First-principles data

Within PBE, YAl2InN4 [Cmmm] is found to have a cell volume (Z = 2) of 185.3 Å³.
Within HSE06, Ba2 Cu2 Se2 Te1 [P-1] is found to have a cell volume of 203.1 Å³ and a number of atoms in the cell of 7.
Within MACE-MPA-0 (machine-learned potential), Cd1 O6 Si2 Zn1 [R3] is found to have a cell volume (hexagonal axes) of 321.5 Å³ and a number of formula units Z of 3.
I6 Pu1 Rb1 Sn1 [P312] was studied in r2SCAN+U, where its cell volume (Z = 1) equals 451.4 Å³.
Within PBEsol, Cd1 Hg1 S2 [P3m1] is found to have a cell volume of 201.1 Å³ and a number of formula units Z of 2.
Within r2SCAN+rVV10, Mo1 Se1 Te1 [P-3m1] is found to have a cell volume (6 atoms) of 140.8 Å³ and a volume per atom of 23.47 Å³.
Au1 In5 Y1 [P4/mmm] was studied in vdW-DF3-opt2, where its cell volume equals 171.0 Å³ and its number of formula units Z equals 1.
Within rigid-ion Morse (force field), MgGe2O5 [P-1] is found to have a cell volume (16 atoms) of 168.1 Å³.
HfTi2B6 [R-3m] was studied in PBEsol, where its cell volume (hexagonal axes) equals 239.9 Å³, its number of atoms in the cell equals 27 and its volume per atom equals 8.885 Å³.
AlN [Fm-3m] was studied in PBE, where its cell volume equals 67.38 Å³, its number of formula units Z equals 4 and its volume per atom equals 8.422 Å³.
Au14 Ge1 In1 [Amm2] was studied in r2SCAN, where its cell volume (Z = 2) equals 570.2 Å³ and its volume per atom equals 17.82 Å³.
Within PET-OMat-S (machine-learned potential), Ca1 P2 Ru2 [I4/mmm] is found to have a cell volume of 163.3 Å³ and a number of formula units Z of 2.
Within BLYP, SrNiCuZn [R3m] is found to have a cell volume (hexagonal axes, Z = 3) of 252.7 Å³.
Within PBEsol, Co1 Y2 Zn1 [P4/mmm] is found to have a cell volume (Z = 1) of 79.65 Å³.
LiKSO4 [I-4] was studied in MACE-MPA-0 (machine-learned potential), where its cell volume (Z = 2) equals 232.8 Å³.
Al5 Ni6 Si1 [Cmmm] was studied in HSE06, where its cell volume equals 278.0 Å³, its number of atoms in the cell equals 24 and its volume per atom equals 11.58 Å³.
Within PBE, K1 S4 Sb1 Si1 [P2_1] is found to have a cell volume of 396.9 Å³ and a number of formula units Z of 2.
Within PBEsol, CoPd [R-3m] is found to have a cell volume (hexagonal axes) of 76.44 Å³ and a number of atoms in the cell of 6.
Au1 Mg1 N1 Ni2 [P4/mmm] was studied in MACE-MPA-0 (machine-learned potential), where its cell volume (5 atoms) equals 61.37 Å³ and its volume per atom equals 12.27 Å³.
Within r2SCAN+D3(BJ), elemental bismuth-II is found to have a cell volume (4 atoms) of 131.2 Å³ and a volume per atom of 32.80 Å³.
Within rev-vdW-DF2, Nb1 Se5 W1 [P2_1/m] is found to have a cell volume (Z = 2) of 304.5 Å³ and a volume per atom of 21.75 Å³.
silicon(IV) oxide [P3_121] was studied in LDA, where its cell volume (Z = 3) equals 110.9 Å³.
Ni4 Sc1 Sr2 Y1 Zn2 [C222] was studied in AM05, where its cell volume equals 387.1 Å³ and its number of atoms in the cell equals 20.
Within BEEF-vdW, Nb4Pt [Fmmm] is found to have a cell volume (Z = 4) of 352.3 Å³ and a volume per atom of 17.62 Å³.
Within vdW-DF, MnZn3 [P63/mmc] is found to have a cell volume (8 atoms) of 117.5 Å³ and a volume per atom of 14.68 Å³.
Within HSE06, diiron trioxide [C2/m] is found to have a cell volume (Z = 4) of 220.4 Å³.
Within PET-OMat-S (machine-learned potential), ordered Ga0.25Al0.75As0.5Sb0.5 [P3m1] is found to have a cell volume (8 atoms) of 215.4 Å³.
Be1 Cd4 S5 [I-4m2] was studied in PBEsol+U, where its cell volume equals 447.8 Å³ and its number of formula units Z equals 2.
Al1 As1 Ga3 N3 [Cm] was studied in r2SCAN, where its cell volume equals 218.4 Å³, its number of atoms in the cell equals 16 and its volume per atom equals 13.65 Å³.
Within PBEsol, ordered In1.5Ga0.5NSb [C2/m] is found to have a cell volume (16 atoms) of 314.2 Å³.
La1 Li1 S1 Te1 [P3m1] was studied in HISS, where its cell volume (Z = 1) equals 117.8 Å³.
ordered In0.5Ga0.5N [P3m1] was studied in PBEsol, where its cell volume (12 atoms) equals 160.7 Å³.